Computed values

Calculations on As_Se in TlPt2Se3 (P-3m1) (under the most favorable growth conditions for the defect) with r²SCAN with HSE06 band edges yield an energy of defect formation with the Fermi level at the gap centre of 0.55 eV.